Calculations on monoclinic Ge2SiN4 in Cc, No. 9 (under uniaxial strain of -1% in the [010] direction) with r²SCAN yield a static dielectric constant κ of 10.2. With GGA-PBEsol, we obtain for cubic PdRb2F6 in Fm-3m, No. 225 (biaxially strained by -3% in the (001) plane) a static dielectric constant κ of 5.4. Calculations on orthorhombic HgLuRbSe3 in Cmcm, No. 63 with r²SCAN+rVV10 yield a static dielectric constant κ of 13.7. With GGA-PBEsol, we obtain for rhombohedral ordered MgTi0.5Hf0.5O3 in R3, No. 146 (with the lattice vectors of Mg2TiGeO6) a static dielectric constant κ of 14.1. Calculations on orthorhombic VCsTeO6 in Ima2, No. 46 with r²SCAN yield a static dielectric constant κ of 23.1. Calculations on monoclinic Li5SbO5 in C2/m, No. 12 (+3% strain along [001], no Poisson relaxation) with GGA-PBEsol yield a static dielectric constant κ of 13.9. With GGA-PBEsol, we obtain for LaAgO2 in R-3m (at 10 GPa) a static dielectric constant κ of 10.4. With GGA-PBEsol, we obtain for CdMg3O4 in Amm2 a static dielectric constant κ of 6.7. With r²SCAN, we obtain for orthorhombic K3Be2N5 in Aea2, No. 41 a static dielectric constant κ of 6.7. Calculations on tetragonal ZnCa2N2 in I4/mmm, No. 139 with GGA-PBE (remark: doubtful) yield a static dielectric constant κ of 16.1. With r²SCAN, we obtain for monoclinic NbTlO4 in P2/c, No. 13 a static dielectric constant κ of 25.5. With r²SCAN, we obtain for cubic AgNa3Br4 in Pm-3m, No. 221 a static dielectric constant κ of 8.4. Calculations on KNa2B3O6 in C2/c with r²SCAN yield a static dielectric constant κ of 7.8. With r²SCAN, we obtain for rhombohedral MoO3 in R3c, No. 161 a static dielectric constant κ of 20.0. In the lab, MoO3 (Pnma) shows a static permittivity of 18 (298 K, at 1-40 kHz). Calculations on Mg3SSe2 in Imm2 with GGA-PBEsol yield a static dielectric constant κ of 7.1. With GGA-PBEsol, we obtain for tetragonal perovskite TiBaO3 (biaxially strained by -1% in the (001) plane) a static dielectric constant κ of 189.7. In experiments on unstrained TiBaO3 (perovskite, P4mm), the static permittivity is 1700 (ceramic). Calculations on BiSbS2I2 in Pmn21 with r²SCAN+rVV10 yield a static dielectric constant κ of 72.2. With GGA-PBEsol, we obtain for monoclinic ordered Ga0.125Al0.875P in Pm, No. 6 (under uniaxial strain of -1% in the [010] direction) a static dielectric constant κ of 10.8. Calculations on hexagonal CaBa2Br6 in P-62m, No. 189 with r²SCAN+rVV10 yield a static dielectric constant κ of 10.3. With r²SCAN, we obtain for orthorhombic Al2PbO4 in Ama2, No. 40 a static dielectric constant κ of 15.1. Calculations on cubic Al2ZnSe4 in Fd-3m, No. 227 with r²SCAN yield a static dielectric constant κ of 12.0. With r²SCAN, we obtain for triclinic NbP5O15 in P1, No. 1 a static dielectric constant κ of 8.3. Calculations on tetragonal Ga2PtSe4 in I4/m, No. 87 with r²SCAN+rVV10 yield a static dielectric constant κ of 10.8. With GGA-PBEsol, we obtain for rhombohedral TiMgO3 in R32, No. 155 a static dielectric constant κ of 52.6. In the lab, TiMgO3 (R-3) shows a static permittivity of 16.5 (ceramic, microwave frequency, sintered at 1350 C, slow cooled).